Calculated properties

compound	space group	method	result
NaCl-type thulium mononitride	-	r²SCAN	cell volume 109.4 Å³; number of atoms in the cell 8
thallium vanadium sulfide (Tl3VS4)	I-43m, #217	r²SCAN	unit cell volume (Z = 2) 437.3 Å³
KEuGeS4	P21	r2SCAN+rVV10	unit cell volume (Z = 2) 358.0 Å³
Ta3Te2	I4/mmm, #139	r2SCAN+D4	volume of the unit cell 226.1 Å³; number of atoms in the cell 10
Al2GaP2Sb	I-4m2, #119	PET-OMat-S (machine-learned potential)	unit cell volume 284.8 Å³; number of formula units Z 2
ZnMgSe2	I-42d, #122	r²SCAN	volume of the unit cell 391.0 Å³; number of formula units Z 4
SnGe9	Imm2	RPBE	volume of the conventional unit cell (20 atoms) 516.0 Å³; volume per atom 25.80 Å³
Ga2AlNa3O6	C2/m, #12	HSE	volume of the conventional unit cell (24 atoms) 239.1 Å³; volume per atom 9.962 Å³
K3SbCl6	Fm-3m, #225	PET-OMat-S+D3(BJ) (machine-learned potential)	unit cell volume 1358 Å³; number of atoms in the cell 40; volume per atom 33.94 Å³
Cd2BaP2	P-3m1, #164	GGA-PBE	unit cell volume 131.2 Å³; number of atoms in the cell 5
ScPt4Al3	R-3m	GGA-PBEsol	volume of the conventional unit cell (hexagonal axes, Z = 3) 368.8 Å³; volume per atom 15.37 Å³
stannite HgCu2SiTe4	-	HSE	cell volume (16 atoms) 451.4 Å³; volume per atom 28.21 Å³